Calculated properties

Ni3CoSi2 [P-6m2, No. 187]
functional: PET-OMat-S (machine-learned potential)
unit cell volume (Z = 1): 65.28 Å³

Hf2VS2Se4 [C2, No. 5]
functional: BEEF-vdW
volume of the unit cell: 446.3 Å³
number of atoms in the cell: 18

lead chloride iodide [Amm2, No. 38]
functional: r2SCAN+rVV10
unit-cell volume (Z = 6): 534.2 Å³

Ir2ZrSi2 [I4/mmm, No. 139]
functional: r2SCAN
volume of the unit cell (Z = 2): 154.7 Å³

Ti3WCu4 [I4mm]
functional: PBE
unit cell volume (16 atoms): 228.7 Å³

SnIrSe4 [C2/m, No. 12]
functional: r2SCAN+D3(BJ)-ATM
conventional cell volume (Z = 2): 279.7 Å³

Al3IrCa [I4mm, No. 107]
functional: r2SCAN+SOC
unit cell volume: 194.9 Å³
number of atoms in the cell: 10

Hf2Li2O5 [P4/mmm, No. 123]
functional: MACE-MPA-0 (machine-learned potential)
volume of the unit cell: 123.1 Å³
number of atoms in the cell: 9

cobalt monosilicide [F-43m, No. 216]
functional: PBEsol
unit cell volume (8 atoms): 127.0 Å³

Sn4In4Ru3Mn [P4, No. 75]
functional: MACE-MPA-0 (machine-learned potential)
unit cell volume (12 atoms): 247.0 Å³
volume per atom: 20.58 Å³

HgGa2S4 [I-4]
functional: HSEsol
conventional cell volume: 310.1 Å³
number of formula units Z: 2

Pb2Mn11As6 [P-3m1, No. 164]
functional: r2SCAN
volume of the unit cell: 367.5 Å³
number of atoms in the cell: 19
volume per atom: 19.34 Å³